Simulation summary

With r²SCAN, we obtain for ordered Hf₀.₂₅Zr₀.₇₅O₂ (I4̄2m) an αe of 2.68, an electron polaron binding energy of 181 meV, a polaron-renormalized electron effective mass of 1.7 m_0 and an effective LO phonon energy ħω_LO of 65 meV. Calculations on Sr₆Sc₂Al₄O₁₅ (C2) with r²SCAN yield an αe of 2.75, an electron polaron binding energy of 163 meV, a polaron-renormalized electron effective mass of 0.95 m_0 and an effective LO phonon energy ħω_LO of 57 meV. Calculations on orthorhombic GeS2 (Fdd2) with r2SCAN+rVV10 and r2SCAN yield an αe of 1.37, an electron polaron binding energy of 49 meV, a polaron-renormalized electron effective mass of 1.5 m_0, a hole Fröhlich coupling constant of 2.87, a polaron binding energy for holes of 106 meV and a polaron-renormalised hole mass of 8.7 m_0. Calculations on Sr₂GaTaO₆ (strontium gallium tantalate) (I4/m) with r²SCAN yield an αe of 3.57, an electron polaron binding energy of 270 meV, a polaron-renormalized electron effective mass of 3.9 m_0, a hole Fröhlich coupling constant of 3.97 and a polaron binding energy for holes of 302 meV.